compound & space group & functional & highest Cu on-site moment magnitude within atom-centered spheres [Bohr magnetons] \\
\hline
Cu6O8Ta & I422 & HSE06 & 0.63 \\